DFT results

Calculations on C₄H₇CuNO₅ (P2₁/c, No. 14) with r2SCAN+rVV10 and HSE06 yield a total (electronic + ionic) dielectric constant of 3.9.

With PBEsol, we obtain for BaCdOTe (P6₃mc, No. 186) a total (electronic + ionic) dielectric constant of 12.3.

With r2SCAN, we obtain for Al₅InN₆ (P31m, No. 157) a total (electronic + ionic) dielectric constant of 8.9.

With r2SCAN, we obtain for ordered MgS₀.₈Te₀.₂ (I4̄m2, No. 119) (+1% biaxial strain parallel to (001)) a total (electronic + ionic) dielectric constant of 6.7.